According to HSE06, CoTa2S6 (C2/m) has a calculated layer band gap of 0.47 eV. At the HSE06 level, rhombohedral SrZnAsI (R-3m, #166) shows a calculated layer band gap of 1.23 eV. At the r2SCAN+rVV10 level, C6H6CaCl2N2O (Pc) shows a calculated layer band gap of 3.24 eV and a calculated layer least direct gap of 3.27 eV. According to HSE06, Ce2OSBr2 (Pmc21) has a calculated layer band gap of 2.57 eV. According to HSE06, rhombohedral AcHICl (R3m, #160) has a calculated layer band gap of 5.01 eV. According to HSE06, SrCI (C2/m) has a calculated layer band gap of 3.84 eV. According to r2SCAN+rVV10, orthorhombic Ba<sub>6</sub>Ag<sub>2</sub>Zn (Fmmm, #69) has a calculated layer band gap of 0.00 eV. At the HSE06 level, orthorhombic GaRhO<sub>3</sub> (Cmc2<sub>1</sub>, #36) shows a calculated layer band gap of 3.28 eV. At the r2SCAN+U+rVV10 level, triclinic TlMnBr<sub>4</sub> (P-1, #2) shows a calculated layer band gap of 0.37 eV and a calculated layer band gap with spin-orbit coupling of 0.33 eV. According to r2SCAN+rVV10, AmAt3 (R-3) has a calculated layer band gap of 0.00 eV and a calculated layer gap of one spin of 3.89 eV.